Calculations on Cl2CsNa (#123) with DFT-LDA (remark: doubtful: the cell and its end members may not have kept one structure) yield a ΔH_mix relative to NaCl (Fm-3m) and CsCl (Fm-3m) of 173.2 meV atom⁻¹.